First-principles data

## LaGaSnGe (Pmmm)
r2SCAN meta-GGA results
lanthanum 5d occupation number per atom: 2.4
mean energy of the filled lanthanum 5d states measured from the Fermi level: -2.88 eV
lanthanum 4f occupation number per atom: 0.2
mean energy of the filled lanthanum 4f states measured from the Fermi level: -1.36 eV
gallium 4s occupation number per atom: 1.3
mean energy of the filled gallium 4s states measured from the Fermi level: -5.50 eV

## orthorhombic Ag2RbKO4 (No. 38), at a pressure of 2.5 GPa
r2SCAN meta-GGA results
frequency of the lowest Γ-point optical mode (negative values denote imaginary frequencies): 40.61 cm^-1
average high-frequency dielectric constant: 4.193
mean long-wavelength refractive index: 2.048

## tetragonal rubidium niobate (No. 99)
r2SCAN meta-GGA results
energy above hull (E_hull): 19 meV per atom
cohesive energy per atom: 5.85 eV atom⁻¹
ρ: 4.64 g cm⁻³

## Al0.875Mo0.125P (F-43m), random alloy
HSE06 hybrid DFT results
calculated VBM–CBM gap: 0.60 eV

## cubic Mn2NbTi (No. 225), double counting: fixed, bands: r2scan, kelvin: 600
r2SCAN+DMFT at 600 K with a fixed double counting results
magnetic-ion contribution to the states at the poorer edge of the DMFT gap (0 if there is no gap or a wide band sets it): 0.00 %

## melt-quenched amorphous Al2O3-B2O3-GeO2-TiO2 (26.4 mol% GeO2, 18.2 mol% B2O3 and 8.3 mol% TiO2, balance Al2O3)
r2SCAN+rVV10 results
remark: a learned potential made the glass
mass density: 3.206 g cm⁻³
modulus of elasticity in tension: 114.792 GPa
average cation coordination number: 4.316
mean bond distance: 1.746 Å
ΔE_f: -2.789 eV atom⁻¹

## tetragonal Al2La3 (No. 127)
r2SCAN meta-GGA results
PDOS(E_F) of lanthanum 5d orbitals per eV per atom of La: 1.01
PDOS(E_F) of lanthanum 4f orbitals per eV per atom of La: 0.086
PDOS(E_F) of aluminum 3p orbitals per eV per atom of Al: 0.57

## hexagonal Sn3La5 (No. 193), (10-11) slab, La termination above Sn
r2SCAN meta-GGA results
vacuum work function: 2.94 eV